DFT results

w-AlN, [11̄00]–[112̄0] shear strain: +4.5% | PBEsol+D3(BJ) (remark: doubtful: the result may have an error that comes from the set-up or the analysis) | hole mass (harmonic mean over directions): 0.712 m_e
cubic CdSc₂O₄ [Fd3̄m], pressure: 4 GPa | GLLB-SC (remark: doubtful) | hole mass (harmonic mean over directions): 1.113 m_e
orthorhombic InGa₂Sc₃N₆ [Amm2], +1% biaxial strain parallel to (001) | r²SCAN | hole mass (harmonic mean over directions): 0.231 m_e | energy relative to the unstrained cell: 1.638 meV/atom | mean in-plane stress, positive in tension: 2.138 GPa
rhombohedral NaBiSn₂O₆ [R3] | r²SCAN | hole mass (harmonic mean over directions): 1.756 m_e
monoclinic Ca₂Nb₂O₇ [C2/m] | r²SCAN (remark: doubtful) | hole mass (harmonic mean over directions): 1.914 m_e
trigonal ScTlSe₂O₈ [P3̄m1] | PBEsol (remark: doubtful) | hole mass (harmonic mean over directions): 3.568 m_e
orthorhombic AgCNS [Pnnm] | rSCAN | hole mass (harmonic mean over directions): 0.902 m_e
tetragonal Sc₂GaAl₂N₅ [I4̄m2] | r²SCAN (remark: doubtful) | hole mass (harmonic mean over directions): 0.951 m_e
triclinic Mg₃HgZn₂S₂Se₄ [P1] | HSE06 (remark: doubtful) | hole mass (harmonic mean over directions): 0.455 m_e
orthorhombic Sc₂S₂Se [Immm] | r²SCAN+SOC | hole mass (harmonic mean over directions): 0.358 m_e
Cs2PbBr3I [I4mm] | TASK | hole mass (harmonic mean over directions): 0.416 m_e
tetragonal Ba₂Pb₆Se₅S₃ [I4/mmm] | r²SCAN | hole mass (harmonic mean over directions): 0.175 m_e
monoclinic InGaAl₄As₄P₂ [Cm] | r²SCAN | hole mass (harmonic mean over directions): 0.261 m_e | median energy of the optical transitions: 4.774 eV
trigonal Cd₄TaNbO₉ [P3c1] | BEEF-vdW | hole mass (harmonic mean over directions): 2.059 m_e
orthorhombic NaLi₂AgI₄ [Aem2] | PBEsol | hole mass (harmonic mean over directions): 1.058 m_e | shear modulus (Hill average): 3.45 GPa | Young's modulus (Hill average): 9.70 GPa | highest zone-centre vibration of the computed cell: 308.9 cm⁻¹ | energy relative to the I-42m order: -0.615 meV/atom | Poisson's ratio (Hill average): 0.405
tetragonal Rb₃KNa₄S₄ [I4mm] | AM05 | hole mass (harmonic mean over directions): 1.420 m_e | energy of mixing from KNaS and RbNaS in the P4/nmm structure: 1.926 meV/atom
monoclinic PbN₃Cl [P2₁/m] | r²SCAN (remark: doubtful) | hole mass (harmonic mean over directions): 0.845 m_e
rhombohedral CH₆BF₄N₃ [R3m] | GAM (remark: doubtful) | hole mass (harmonic mean over directions): 4.051 m_e
tetragonal BeCuAuSiSe₄ [I4̄] | PBEsol (remark: doubtful: the gap is so narrow that the bands may be inverted) | hole mass (harmonic mean over directions): 0.113 m_e
monoclinic Cu₃AgZn₂Si₂S₈ [C2] | r²SCAN | hole mass (harmonic mean over directions): 0.628 m_e
SnSi5C6 [C222] | LDA | hole mass (harmonic mean over directions): 0.521 m_e
rhombohedral Na₃Ag₃Sb₂ [R3̄m] | r²SCAN | hole mass (harmonic mean over directions): 0.289 m_e
orthorhombic ScHfNO₂ [I2₁2₁2₁], (001) biaxial strain, ε∥ = +2%, ε⊥ = 0 | PBEsol | hole mass (harmonic mean over directions): 0.971 m_e | energy relative to the unstrained cell: 14.55 meV/atom | mean in-plane stress, positive in tension: 9.638 GPa
trigonal Al₂WO₆ [P3̄1m] | PBEsol | hole mass (harmonic mean over directions): 0.804 m_e | shear modulus (Hill average): 172.4 GPa | Young's modulus (Hill average): 422.8 GPa | elastic constant C11: 460.3 GPa | elastic constant C12: 144.4 GPa
monoclinic C₁₈H₁₀F₂N₂ [P2₁/c] | HISS (remark: doubtful) | hole mass (harmonic mean over directions): 5.529 m_e
tetragonal Hf₄Ni₄TlInSb₂ [I4̄] | r²SCAN | hole mass (harmonic mean over directions): 0.518 m_e
rhombohedral Y₂Ga₂Al₃As₇ [R3m] | r²SCAN | hole mass (harmonic mean over directions): 0.290 m_e
Ra3BaO4 [Cmmm] | optPBE-vdW (remark: doubtful) | hole mass (harmonic mean over directions): 0.962 m_e
Y4Ta3NbO16 [C2] | r²SCAN | hole mass (harmonic mean over directions): 1.862 m_e
monoclinic PSe₂ [C2] | LDA | hole mass (harmonic mean over directions): 1.342 m_e
alpha-AgGaO2 [R-3m], +0.75% biaxial strain in the (0001) plane | PBEsol (remark: doubtful) | hole mass (harmonic mean over directions): 0.669 m_e
trigonal Ga₄Al₄TeSe₇ [P3m1], -0.75% biaxial strain parallel to (0001) | rev-vdW-DF2 | hole mass (harmonic mean over directions): 0.273 m_e | energy relative to the unstrained cell: 1.058 meV/atom | mean in-plane stress, positive in tension: -0.816 GPa